First-principles data

- FeInGe2O7 (C2): r2SCAN+U volume of the conventional unit cell 268.4 Å³, number of formula units Z 2
- TiO2 (P3221): PET-MAD-S 1.6 (machine-learned potential) volume of the conventional unit cell 177.7 Å³, number of formula units Z 3
- Li8MnCr(PO4)2P2 (P-4, tetragonal): hybrid DFT (HSE06) volume of the conventional unit cell (22 atoms) 260.0 Å³, volume per atom 11.82 Å³
- ScSbS3 (Pnma): HSE06+D3 volume of the conventional unit cell (Z = 4) 434.6 Å³, volume per atom 21.73 Å³